Computed values

| Formula | Space group | Theory | Remark | Result |
|---|---|---|---|---|
| Cu3SbSe4 | Pmm2 | PET-OMat-S (machine-learned potential) | - | unit cell volume (Z = 1) 187.5 Å³ |
| TaFeRhZn | F-43m | r2SCAN | - | unit-cell volume (Z = 4) 223.0 Å³ |
| LiTb2Bi4 | P-4m2 | r²SCAN+rVV10 | - | unit cell volume (7 atoms) 192.8 Å³ |
| Pt3Sn2 | Pnma | r2SCAN | - | cell volume V (Z = 4) 374.6 Å³; volume per atom 18.73 Å³ |
| Mn5Si3O12 garnet | - | HSEsol | - | unit cell volume (Z = 8) 1613 Å³; volume per atom 10.08 Å³ |
| YTiNi | P4/nmm | revTPSS | - | volume of the conventional unit cell (6 atoms) 114.2 Å³ |
| SnPtS3Se | P3m1 | vdW-DF-C09 | - | cell volume V 127.0 Å³; number of atoms in the cell 6; volume per atom 21.17 Å³ |
| ZrGa2 | Cmcm | HSE06 | - | volume of the conventional unit cell (Z = 4) 220.2 Å³; volume per atom 18.35 Å³ |
| hR24-tungsten triboride | - | WC | - | volume of the unit cell (hexagonal axes) 219.5 Å³; number of formula units Z 6; volume per atom 9.146 Å³ |
| ZnAl3 | P-6m2 | r2SCAN | - | cell volume 62.74 Å³; number of atoms in the cell 4 |
| KBa3F6 | R-3m | rev-vdW-DF2 | - | cell volume (hexagonal axes, 30 atoms) 710.4 Å³ |
| BaSr3Si4N8 | Cm | PBEsol | - | unit cell volume 448.9 Å³; number of formula units Z 2; volume per atom 14.03 Å³ |
| AgAl | P-3m1 | SevenNet-l3i5 (machine-learned potential) | - | volume of the unit cell 67.91 Å³; number of formula units Z 2 |
| RhIr7BeHgAl6 | P4/nmm | r2SCAN | - | unit-cell volume (Z = 2) 436.2 Å³ |
| CaHfAs2 | R-3m | r2SCAN | - | unit cell volume (hexagonal axes, Z = 3) 273.0 Å³ |
| Mo6GaBi | Pm-3 | PBE | - | volume of the conventional unit cell (8 atoms) 131.5 Å³; volume per atom 16.43 Å³ |
| Rb2Na3I5 | C2/m | r²SCAN+rVV10 | - | cell volume 791.2 Å³; number of formula units Z 2 |
| Y3Cu | P4/mmm | r2SCAN | - | volume of the unit cell 109.3 Å³; number of formula units Z 1 |
| TaIrRhAl | I-4m2 | r2SCAN | - | cell volume V (8 atoms) 118.8 Å³ |
| Mo2Os7C | P-6m2 | r2SCAN | - | volume of the unit cell (10 atoms) 134.6 Å³ |
| Sn3S4Se2 | P-3m1 | rVV10 | - | cell volume V 222.3 Å³; number of atoms in the cell 9; volume per atom 24.70 Å³ |
| Ta2In2C | R-3m | PET-OMAD-S (machine-learned potential) | - | conventional cell volume (hexagonal axes) 256.7 Å³; number of atoms in the cell 15 |
| LaN2 | I4/mmm | r2SCAN | - | cell volume V (Z = 2) 87.42 Å³ |
| LaNi4Cu | P-6m2 | PBEsol | - | volume of the unit cell (6 atoms) 83.76 Å³ |
| cubic perovskite rubidium cobalt fluoride | - | PBE+D3 | - | unit cell volume (5 atoms) 71.20 Å³ |
| CsCu2Cl3 | Cmcm | SevenNet-0+D3(BJ) (machine-learned potential) | doubtful: it relaxed to a cell whose proportions differ from the given one's by over 8% | cell volume V (24 atoms) 594.4 Å³; volume per atom 24.77 Å³ |
| TiVNi2Si4 | P4/mmm | PET-OMat-S (machine-learned potential) | - | volume of the conventional unit cell (8 atoms) 99.34 Å³ |
| Pt4S2Se3Te3 | P3m1 | PBE+D3(BJ) | doubtful: it relaxed to a cell whose proportions differ from the given one's by over 8% | cell volume 245.9 Å³; number of formula units Z 1; volume per atom 20.49 Å³ |
| NbFeGa5 | P4/mmm | PET-OMat-S (machine-learned potential) | - | volume of the conventional unit cell 110.6 Å³; number of formula units Z 1 |
| carbon (C) | Fd-3m | LDA | - | cell volume V 44.06 Å³; number of atoms in the cell 8 |
| Ca4CoO5 | R-3m | r²SCAN+U+rVV10 | - | cell volume V (hexagonal axes, 60 atoms) 763.8 Å³ |
| Pb2ZrGeO6 | Amm2 | PBEsol | - | unit cell volume 269.6 Å³; number of atoms in the cell 20; volume per atom 13.48 Å³ |